## cobalt aluminum bromide (CoAl2Br8) [C2/m, no. 12]
r2SCAN+U+rVV10 shifted to the HSE06 gap results
refractive index n along [010] at λ = 589 nm: 1.83
refractive index (589 nm, nearly ⊥ bc plane): 1.89
n at 589 nm along the indicatrix axis 3° from the crystallographic c axis: 1.89

## barium lead titanium oxide (BaPb3Ti4O12) [Pmm2, no. 25]
r2SCAN shifted to the HSE06 gap results
refractive index along the a axis at 589 nm: 2.43
refractive index n along [010] at λ = 589 nm: 2.43
refractive index along the c axis at 589 nm: 2.42

## CsGaSbH [P3m1, no. 156]
r2SCAN+rVV10 shifted to the HSE06 gap results
n(E ⊥ c) at 589 nm: 3.19
refractive index along the c axis at 589 nm: 2.56

## RbK2GdTa2O8 [P-3m1, no. 164]
r2SCAN shifted to the HSE06 gap results
n(E ⊥ c) at 589 nm: 1.76
refractive index along the c axis at 589 nm: 1.82